Calculated properties

compound	symmetry	case	functional	median energy of the optical transitions [eV]
In2Al6Sb5As3	P3m1	-	r2SCAN+rVV10	3.998
MgBi2O6	C2/m	-	MVS	5.703
Ag4Si2TeSSe4	Cm	(1,1) superlattice	B3PW91	5.858
tetragonal bismuth oxybromide	-	biaxially strained by -4.5% in the (001) plane	LDA	5.573
Cu2CdGeSe2S2	Fmm2	-	HSEsol	5.127